1. TiTeHI (space group R3m): DFT-LDA unit cell volume (hexagonal axes) 230.5 Å³, number of formula units Z 3
2. GaAgSiO5 (space group No. 7): r²SCAN unit-cell volume (Z = 4) 471.7 Å³, volume per atom 14.74 Å³